| compound | space group | method | result |
|---|---|---|---|
| triclinic La3NpO7 | P-1 | DFT-r2SCAN | unit cell volume 356.8 Å³; number of formula units Z 2; volume per atom 16.22 Å³ |
| trigonal CsGeO6I | P312 | SevenNet-0 (machine-learned potential) | unit cell volume (Z = 1) 157.3 Å³ |